Calculated properties

| compound | space group | method | result |
|---|---|---|---|
| orthorhombic Ga3 Pt1 Zr4 | Pmm2 | r2SCAN meta-GGA | electron occupation of the 4d subshell per zirconium atom 3.0; occupied Zr 4d band centre relative to E_F -1.86 eV; electron occupation of the 5d subshell per platinum atom 8.8; occupied Pt 5d band centre relative to E_F -4.19 eV; electron occupation of the 4s subshell per gallium atom 1.1; occupied Ga 4s band centre relative to E_F -6.68 eV |
| hexagonal Ga3 Hf3 Ni1 Pd2 | P-6 | r2SCAN meta-GGA | electron occupation of the 5d subshell per hafnium atom 3.0; occupied Hf 5d band centre relative to E_F -2.64 eV; electron occupation of the 3d subshell per nickel atom 8.7; occupied Ni 3d band centre relative to E_F -2.55 eV; electron occupation of the 4d subshell per palladium atom 9.1; occupied Pd 4d band centre relative to E_F -4.14 eV |
| monoclinic CoCrO4·H2O | C2/c | r²SCAN+U | electron occupation of the 1s subshell per hydrogen atom 0.3; occupied H 1s band centre relative to the VBM -7.94 eV |
| orthorhombic La2 Pd1 Rh1 | Amm2 | r2SCAN meta-GGA | electron occupation of the 5d subshell per lanthanum atom 2.1; occupied La 5d band centre relative to E_F -2.26 eV; electron occupation of the 4f subshell per lanthanum atom 0.2; occupied La 4f band centre relative to E_F -2.08 eV; electron occupation of the 4d subshell per rhodium atom 8.4; occupied Rh 4d band centre relative to E_F -2.23 eV |
| monoclinic Cl1 Cs1 Se2 Th1 | P21/m | r²SCAN+rVV10 | electron occupation of the 5p subshell per cesium atom 6.0; occupied Cs 5p band centre relative to the VBM -7.34 eV; electron occupation of the 6d subshell per thorium atom 2.2; electron occupation of the 5f subshell per thorium atom 0.6; occupied Th 5f band centre relative to the VBM -0.87 eV; electron occupation of the 4p subshell per selenium atom 4.7 |
| trigonal Ac1 Mo1 O8 P2 | P-3 | r²SCAN+U | electron occupation of the 6d subshell per actinium atom 1.0; occupied Ac 6d band centre relative to the VBM -4.22 eV; electron occupation of the 5f subshell per actinium atom 0.4; occupied Ac 5f band centre relative to the VBM -3.78 eV; electron occupation of the 4d subshell per molybdenum atom 4.0; occupied Mo 4d band centre relative to the VBM -2.56 eV |
| monoclinic Hf1 O6 Pd1 Sr2 | P21/c | r2SCAN meta-GGA | electron occupation of the 4d subshell per palladium atom 7.8; occupied Pd 4d band centre relative to the VBM -3.75 eV; electron occupation of the 5d subshell per hafnium atom 1.9; occupied Hf 5d band centre relative to the VBM -3.26 eV; electron occupation of the 2p subshell per oxygen atom 5.1; occupied O 2p band centre relative to the VBM -2.32 eV |
| monoclinic Ag1 Cl12 Pb5 | C2/m | r²SCAN+rVV10 | electron occupation of the 4d subshell per silver atom 9.5; occupied Ag 4d band centre relative to the VBM -3.05 eV; electron occupation of the 6s subshell per lead atom 2.0; occupied Pb 6s band centre relative to the VBM -6.12 eV; electron occupation of the 6p subshell per lead atom 1.2; electron occupation of the 3p subshell per chlorine atom 5.5 |
| Zn(IO3)(OH) | Cc | r²SCAN+rVV10 | electron occupation of the 2p subshell per oxygen atom 5.0; occupied O 2p band centre relative to the VBM -2.65 eV |
| cubic Ga1 Mg6 O8 | Fm-3m | r2SCAN meta-GGA | electron occupation of the 4s subshell per gallium atom 0.5; occupied Ga 4s band centre relative to E_F -5.18 eV; electron occupation of the 4p subshell per gallium atom 0.7; occupied Ga 4p band centre relative to E_F -3.49 eV; electron occupation of the 2p subshell per oxygen atom 5.3; occupied O 2p band centre relative to E_F -1.97 eV |
| Mo4GaSiC2 | P-6m2 | r2SCAN meta-GGA | electron occupation of the 4d subshell per molybdenum atom 5.2; occupied Mo 4d band centre relative to E_F -3.74 eV; electron occupation of the 4s subshell per gallium atom 1.1; occupied Ga 4s band centre relative to E_F -6.80 eV; electron occupation of the 4p subshell per gallium atom 2.1; occupied Ga 4p band centre relative to E_F -3.61 eV |
| monoclinic C4H12N2O10Se2V2 | P21/c | r²SCAN+rVV10 | electron occupation of the 2p subshell per nitrogen atom 3.6; occupied N 2p band centre relative to the VBM -6.91 eV; electron occupation of the 1s subshell per hydrogen atom 0.6; occupied H 1s band centre relative to the VBM -5.61 eV; electron occupation of the 3d subshell per vanadium atom 2.9; occupied V 3d band centre relative to the VBM -2.85 eV |
| C14H18Cl2N2O2Pd | P21/c | r²SCAN+rVV10 | electron occupation of the 2p subshell per carbon atom 2.8; occupied C 2p band centre relative to the VBM -5.38 eV; electron occupation of the 2p subshell per oxygen atom 4.2; occupied O 2p band centre relative to the VBM -5.01 eV; electron occupation of the 3p subshell per chlorine atom 5.5; occupied Cl 3p band centre relative to the VBM -2.27 eV |
| orthorhombic Gd3 Pt1 | Pnma | r2SCAN meta-GGA | electron occupation of the 5d subshell per gadolinium atom 2.1; occupied Gd 5d band centre relative to E_F -1.70 eV; electron occupation of the 4f subshell per gadolinium atom 7.0; occupied Gd 4f band centre relative to E_F -5.66 eV; electron occupation of the 5d subshell per platinum atom 8.9; occupied Pt 5d band centre relative to E_F -3.75 eV |
| Sr2YS3 | P-3m1 | r2SCAN meta-GGA | electron occupation of the 4d subshell per yttrium atom 2.0; electron occupation of the 3p subshell per sulfur atom 5.1; occupied S 3p band centre relative to E_F -4.63 eV |
| orthorhombic Ba1 In1 La1 O4 | Pca21 | r2SCAN meta-GGA | electron occupation of the 5s subshell per indium atom 0.5; occupied In 5s band centre relative to the VBM -4.78 eV; electron occupation of the 5p subshell per indium atom 0.7; occupied In 5p band centre relative to the VBM -2.74 eV; electron occupation of the 2p subshell per oxygen atom 5.0; occupied O 2p band centre relative to the VBM -1.43 eV |
| monoclinic Mg2 Rb3 Se6 U1 | C2/m | r²SCAN+rVV10 | electron occupation of the 4p subshell per rubidium atom 6.0; occupied Rb 4p band centre relative to the VBM -10.62 eV; electron occupation of the 6d subshell per uranium atom 2.6; electron occupation of the 5f subshell per uranium atom 2.8; occupied U 5f band centre relative to the VBM -0.53 eV; electron occupation of the 4p subshell per selenium atom 4.9 |
| cubic Ba3 Pd4 Zn4 | I-43m | r2SCAN meta-GGA | electron occupation of the 5p subshell per barium atom 6.0; occupied Ba 5p band centre relative to E_F -14.03 eV; electron occupation of the 4d subshell per palladium atom 9.6; occupied Pd 4d band centre relative to E_F -2.87 eV; electron occupation of the 3d subshell per zinc atom 10; occupied Zn 3d band centre relative to E_F -7.25 eV |
| monoclinic Al2 Hg1 Se3 | C2/m | r²SCAN+rVV10 | electron occupation of the 5d subshell per mercury atom 9.9; occupied Hg 5d band centre relative to the VBM -6.42 eV; electron occupation of the 3p subshell per aluminum atom 1.7; electron occupation of the 4p subshell per selenium atom 4.6; occupied Se 4p band centre relative to the VBM -3.11 eV |
| Nb4AuIn | Cmmm | r2SCAN meta-GGA | electron occupation of the 5p subshell per indium atom 2.4; occupied In 5p band centre relative to E_F -3.33 eV |
| Y2RhIrGa | Imm2 | r2SCAN meta-GGA | electron occupation of the 4d subshell per yttrium atom 1.9; occupied Y 4d band centre relative to E_F -2.63 eV; electron occupation of the 4d subshell per rhodium atom 8.4; occupied Rh 4d band centre relative to E_F -2.57 eV; electron occupation of the 5d subshell per iridium atom 8.1; occupied Ir 5d band centre relative to E_F -2.75 eV |
| trigonal Al2 Au2 Y1 Zn1 | P-3m1 | r2SCAN meta-GGA | electron occupation of the 3p subshell per aluminum atom 2.7; occupied Al 3p band centre relative to E_F -3.64 eV |
| orthorhombic Mn1 Pt5 | Cmmm | r2SCAN meta-GGA | electron occupation of the 3d subshell per manganese atom 5.5; occupied Mn 3d band centre relative to E_F -2.83 eV; electron occupation of the 5d subshell per platinum atom 9.0; occupied Pt 5d band centre relative to E_F -3.42 eV |
| lorandite (TlAsS2) | - | r²SCAN+rVV10 | electron occupation of the 6s subshell per thallium atom 1.9; occupied Tl 6s band centre relative to the VBM -3.98 eV; electron occupation of the 6p subshell per thallium atom 1.0; electron occupation of the 4s subshell per arsenic atom 1.7; occupied As 4s band centre relative to the VBM -10.39 eV; electron occupation of the 4p subshell per arsenic atom 2.7 |
| monoclinic Cs1 F10 Pu3 | C2/m | r²SCAN+U | electron occupation of the 5p subshell per cesium atom 5.9; occupied Cs 5p band centre relative to the VBM -8.04 eV; electron occupation of the 6d subshell per plutonium atom 0.9; occupied Pu 6d band centre relative to the VBM -6.19 eV; electron occupation of the 5f subshell per plutonium atom 5.1; occupied Pu 5f band centre relative to the VBM -0.79 eV |
| tetragonal Al1 Au4 Zn3 | I4/mmm | r2SCAN meta-GGA | electron occupation of the 5d subshell per gold atom 9.7; occupied Au 5d band centre relative to E_F -5.45 eV; electron occupation of the 3d subshell per zinc atom 10; occupied Zn 3d band centre relative to E_F -8.07 eV; electron occupation of the 3p subshell per aluminum atom 2.9; occupied Al 3p band centre relative to E_F -4.63 eV |
| monoclinic As1 Cl3 F6 Se1 | P21/c | r²SCAN+rVV10 | electron occupation of the 3p subshell per chlorine atom 5.0; occupied Cl 3p band centre relative to the VBM -1.21 eV; electron occupation of the 2p subshell per fluorine atom 5.6; occupied F 2p band centre relative to the VBM -2.40 eV |
| monoclinic Cl4 F2 Ge1 Rb2 | C2/m | r²SCAN+rVV10 | electron occupation of the 4p subshell per rubidium atom 6.0; occupied Rb 4p band centre relative to the VBM -8.42 eV; electron occupation of the 4s subshell per germanium atom 0.9; occupied Ge 4s band centre relative to the VBM -8.48 eV; electron occupation of the 4p subshell per germanium atom 1.0; occupied Ge 4p band centre relative to the VBM -4.17 eV |
| LaIr6Sn4 | P-6m2 | r2SCAN meta-GGA | electron occupation of the 5d subshell per lanthanum atom 2.1; occupied La 5d band centre relative to E_F -2.85 eV; electron occupation of the 4f subshell per lanthanum atom 0.2; occupied La 4f band centre relative to E_F -1.79 eV; electron occupation of the 5d subshell per iridium atom 8.2; occupied Ir 5d band centre relative to E_F -2.64 eV |
| NiIrPt2 | Cmmm | r2SCAN meta-GGA | electron occupation of the 3d subshell per nickel atom 8.7; occupied Ni 3d band centre relative to E_F -2.17 eV; electron occupation of the 5d subshell per iridium atom 7.9; occupied Ir 5d band centre relative to E_F -3.40 eV; electron occupation of the 5d subshell per platinum atom 8.9; occupied Pt 5d band centre relative to E_F -3.92 eV |
| orthorhombic Ag1 Pd5 | Pmmn | r2SCAN meta-GGA | electron occupation of the 4d subshell per palladium atom 9.3; occupied Pd 4d band centre relative to E_F -2.33 eV; electron occupation of the 4d subshell per silver atom 9.8; occupied Ag 4d band centre relative to E_F -4.19 eV |
| Ba3Pd | Cmcm | r²SCAN+rVV10 | electron occupation of the 5p subshell per barium atom 6.0; occupied Ba 5p band centre relative to E_F -14.40 eV; electron occupation of the 4d subshell per palladium atom 9.7; occupied Pd 4d band centre relative to E_F -2.79 eV |